{"compound": "Ge2TeSe", "space_group": "R-3m", "system": "hole carriers", "method": "HSE06 with spin–orbit coupling", "(PF/τ)_max (300 K) [×10¹⁰ W/(m K² s)]": 56, "(PF/τ)_max (600 K) [×10¹⁰ W/(m K² s)]": 130, "(PF/τ)_max (900 K) [×10¹⁰ W/(m K² s)]": 200}
{"compound": "rock-salt MgO (100) deposited on SiO2 (001) [I-42d]", "method": "r2SCAN+rVV10 with HSE06 band edges", "valence band step from SiO2 to MgO [eV]": 1.55, "conduction band step from SiO2 to MgO [eV]": 0.419}
{"compound": "AgSb2Te4", "space_group": "R-3m", "method": "r2SCAN+D4", "ΔH_f [eV/atom]": -0.11}
{"compound": "BaCuNpS4", "space_group": "P21/m", "method": "DFT-r2SCAN", "total magnetic moment per atom [μB/atom]": 0.45}
{"compound": "USb2O6", "space_group": "C2/m", "system": "(101) surface, ending in O (out of SbO2) over O, SbO (out of SbO2) and U, from the bulk band edges", "method": "r2SCAN+rVV10", "conduction band minimum below the vacuum level [eV]": 4.84}
{"compound": "Zn2In3Ga4", "space_group": "P-1", "method": "DFT-r2SCAN", "rigidity modulus [GPa]": 11.0, "tensile modulus [GPa]": 30.3, "ν": 0.38, "D_calc [g/cm3]": 6.49, "hydrostatic bulk modulus [GPa]": 38.7, "universal anisotropy index (5G_V/G_R + K_V/K_R − 6)": 5.5}
{"compound": "MgInNO", "space_group": "Pmc21", "method": "DFT-r2SCAN", "lattice parameter along the a axis [Å]": 3.469, "lattice parameter b [Å]": 5.898, "lattice parameter c [Å]": 5.444, "D_calc [g/cm3]": 5.042, "average nearest-neighbor distance ⟨d_NN⟩ [Å]": 2.044}
{"compound": "LaO2", "space_group": "Immm", "method": "DFT-r2SCAN", "mean atomic volume [Å³/atom]": 16.5}